Simulation summary

crystal & space group & method & result \\
\hline
zinc cyanamide & R-3m & PET-MAD-S 1.6 (machine-learned potential) & cell volume V (hexagonal axes, Z = 3) 126.6 Å³ \\
NiPtAl & C2/m & GGA-PBE & cell volume V (12 atoms) 160.6 Å³ \\